First-principles data

## Ra2AuInO4 (P4/mmm), +1.5% equibiaxial strain in (110), other strain components zero
PET-MAD-S 1.6 (machine-learned potential) results
energy relative to the unstrained cell: 4.810 meV/atom
mean in-plane stress, positive in tension: 2.615 GPa

## H3SBr (R3m), +3% uniaxial strain along [1-100], other dimensions held
r2SCAN+D3(BJ) results
remark: doubtful: it relaxed to a cell whose proportions differ from the given one's by over 8%
energy relative to the unstrained cell: 1.590 meV/atom
uniaxial stress, positive in tension: 1.082 GPa

## Cd3Zn2Se2Te3 (Imm2), -2% biaxial strain in the (010) plane
PET-OMat-S (machine-learned potential) results
energy relative to the unstrained cell: 5.696 meV/atom
mean in-plane stress, positive in tension: -1.478 GPa

## PbCdSTe (R3m), biaxially strained by +3% in the (0001) plane
PBEsol results
energy relative to the unstrained cell: 11.64 meV/atom
mean in-plane stress, positive in tension: 2.339 GPa

## Sr3CaO4 (Pm-3m), uniaxially strained by +1% along [001], zero transverse strain
PET-OMat-S (machine-learned potential) results
energy relative to the unstrained cell: 0.826 meV/atom
uniaxial stress, positive in tension: 1.561 GPa